[r²SCAN] Cu₃In (021) in #59: work function = 4.55 eV
[r²SCAN] La₂Mg₄PtAg (100) in #38, outermost layer Mg, subsurface Mg and LaPt: work function = 3.43 eV
[r²SCAN] L21 Cu₂MnAl (111), outermost layer Cu, subsurface Al: work function = 4.04 eV
[r2SCAN+SOC] W₃Al₈ (100) in #12, film thickness 13.4 Å: work function = 4.18 eV
[r²SCAN] Ge2Te3 in P-31m, (10-12) surface: work function = 4.83 eV
[r²SCAN] ErMn2Ge2 in I4/mmm, (001) surface: work function = 3.29 eV
[r²SCAN] NiZnP (211) in #129, spin-restricted: work function = 4.77 eV
[HSE] MnRuIrGe (110) in #216, film thickness 6.3 Å: work function = 4.41 eV
[r²SCAN] HfTiP in P-62m, (0001) surface, ending in Hf3P over Ti3P2: work function = 3.90 eV
[DFT-LDA] RuPd₂NiGe₂ (001) in #137, film thickness 6.4 Å: work function = 4.96 eV
[r²SCAN] Ba2LaO3 in Immm, (010) surface: work function = 2.51 eV
[r²SCAN] ScTaOs₂ (211) in #225: work function = 3.74 eV
[r²SCAN] Pt₃Al (110) in #221, outermost layer 2 Pt, subsurface PtAl: work function = 4.66 eV
[r²SCAN] TmHgO (102) in #129: work function = 3.29 eV
[r²SCAN] thiospinel CuIr2S4 in Fd-3m, (100) surface, ending in half a plane of Cu over 2 S: work function = 5.07 eV
[r²SCAN] Ni₂V₄O₉ (012) in #2: work function = 4.41 eV
[r²SCAN] MgRh₂Ga (101̄3) in #194: work function = 4.38 eV
[r2SCAN+rVV10] B1 YBi (110), outermost layer YBi, subsurface YBi: work function = 3.93 eV
[r²SCAN] Mg2B in R3m, (10-11) surface, ending in Mg over Mg and Mg: work function = 3.39 eV
[GGA-PBEsol] TiAuAl (112̄0) in #194, film thickness 6.6 Å: work function = 4.73 eV
[r²SCAN] LaAu2Si2 in I4/mmm, (101) surface, ending in half a plane of La over Au: work function = 2.96 eV
[DFT-LDA] LaAl2Ge2, (11-20) film, about 8 Å thick, with Y for the outermost La: work function = 4.10 eV
[optB88-vdW] Mg₄PtSi₂ (112̄0) in #166, film thickness 6.6 Å: work function = 3.74 eV
[r²SCAN] Co₅Al₆ (011) in #71, outermost layer Al, subsurface Co and Al: work function = 3.95 eV
[r²SCAN] Ti₅TaC₅ (010) in #12, outermost layer Ti₅TaC₅, subsurface Ti₅TaC₅: work function = 3.84 eV
[r²SCAN] YThCrCoSi₄ (013) in #59: work function = 4.35 eV
[r2SCAN+rVV10] Ta₇Mo (100) in #139, film thickness 4.6 Å: work function = 4.74 eV
[r²SCAN] La₆Rh₃Au (201̄) in #11: work function = 2.80 eV
[HSE] GeSiC (110) in #109, film thickness 5.9 Å: work function = 5.14 eV
[r²SCAN] Sc2ReRu in Fm-3m, (100) surface: work function = 3.16 eV
[r²SCAN] Ni3AuSi6 in R-3m, (10-11) surface, ending in Si over Au: work function = 4.81 eV
[r²SCAN] AlTi₃V₂N₃ (110) in #123: work function = 3.40 eV